DFT results

[r²SCAN+U] monoclinic CuRuO2 (P21/m, No. 11): net magnetization per magnetic atom after relaxation of the spin directions = 0.00 Bohr magnetons